{"formula": "TiMo₄", "sg": "R3̄m, #166", "xc": "DFT (r2SCAN)", "resistivity at 300 K [μΩ cm]": 7.6}
{"formula": "Pd3Se4", "sg": "Fd-3m", "xc": "DFT (r2SCAN)", "resistivity at 300 K [μΩ cm]": 57.0}